Within r²SCAN, W3Cr13 (space group Amm2) is found to have a total magnetic moment of 0.08 μB/formula unit.
PdAu₆Tl (space group I4/mmm, tetragonal) was studied in r²SCAN, where its total magnetic moment equals 0.00 μB/formula unit.
Within r²SCAN, Fe₅CoP₃ (space group Ama2, orthorhombic) is found to have a total magnetic moment of 8.50 μB/formula unit.
Fe4PdNi5 (space group Pmmm) was studied in PBEsol+SOC (remark: another spin order may be lower), where its total magnetic moment equals 14.12 μB/formula unit.
Ti4InB2C2 (space group R3m) was studied in r²SCAN, where its total magnetic moment equals 0.00 μB/formula unit.
Within r²SCAN, EuAlF₅ (space group Immm, orthorhombic) (remark: the magnetic order is undecided) is found to have a total magnetic moment of 7.0 μB/formula unit.
Within r²SCAN+rVV10, SrLu₂Se₄ (space group Pnma, orthorhombic) is found to have a total magnetic moment of 0.00 μB/formula unit.
Within r²SCAN, Sr₃Ga₂O₆ (space group Cmc2₁, orthorhombic) is found to have a total magnetic moment of 0.00 μB/formula unit.
Li₃Ni₂As₂Cl (space group I4/mmm, tetragonal) was studied in r²SCAN, where its total magnetic moment equals 0.00 μB/formula unit.
Co₂Ni₅Ga₄Sb₄ (space group C2/m, monoclinic) was studied in r²SCAN+rVV10, where its total magnetic moment equals 0.00 μB/formula unit.
LiAu₃Pb₃Bi (space group P6₃mc, hexagonal) was studied in r²SCAN, where its total magnetic moment equals 0.00 μB/formula unit.
Within r²SCAN, CoPt₄Al₃ (space group I4/mmm, tetragonal) is found to have a total magnetic moment of 0.00 μB/formula unit.